| Compound | Symmetry | Case | Method | Remark | Result |
|---|---|---|---|---|---|
| SbB3P2As2 | P3m1, #156 | - | SevenNet-l3i5 (machine-learned potential) | - | softest optical mode frequency at q = 0 (negative if unstable) 15.78 cm⁻¹ |
| TlLa2IO8 | C2/m | - | r2SCAN | - | theoretical lowest direct bandgap 2.02 eV; theoretical band gap including spin-orbit coupling 2.04 eV |
| InGaThCl6 | P-31c, #163 | - | r2SCAN+rVV10 | - | mean Bader charge on indium atoms 0.85 e; mean Bader charge on gallium atoms 0.77 e; mean Bader charge on thorium atoms 2.61 e; mean Bader charge on chlorine atoms -0.70 e |
| BaSn | Cmcm, #63 | conduction-band electrons | HSE06+SOC | - | peak thermoelectric power factor per relaxation time at 300 K 1.2 ×10¹⁰ W/(m K² s); peak thermoelectric power factor per relaxation time at 600 K 7.7 ×10¹⁰ W/(m K² s); peak thermoelectric power factor per relaxation time at 900 K 15 ×10¹⁰ W/(m K² s) |
| CsSrNp2O7 | P4/mmm, #123 | - | r2SCAN | - | m_n* parallel to the (001) plane 1.8 m_0 |
| ordered Ba0.5Ca0.5Ga2O4 | Imm2, #44 | point defect H_i, optimal growth conditions for forming the defect | r2SCAN with HSE06 band edges | further charges may be stable | formation energy at the VBM for charge state +1 -2.45 eV; formation energy at the VBM for charge state -1 5.85 eV |
| Pm-3m Ba3SnO(110) on I-42d ZnSnP2(110) | - | - | r2SCAN+rVV10 | this method failed a lab check: work of separation | interface separation energy 1.27 J/m^2 |
| Ba3TaAs3O | Pnma, #62 | point defect Rh_Ta | the study of a defect (r2SCAN+rVV10, along one configuration coordinate) | - | full width at half maximum of the defect emission at 300 K 0.28 eV; Huang–Rhys parameter S of the defect center 11.3 |